Simulation summary

With DFT (r2SCAN), we obtain for FeGaN$_2$ (#122) a density of 5.63 g/cm³, an energy above competing phases of 56 meV/atom and a cohesive energy of 4.61 eV/atom.
Calculations on Li2Sr3Ge3 (Cmcm) with r2SCAN+rVV10 yield a density of 4.10 g/cm³, an energy above competing phases of 43 meV/atom, a cohesive energy of 3.23 eV/atom and a states at Fermi level of 0.41 per eV per atom.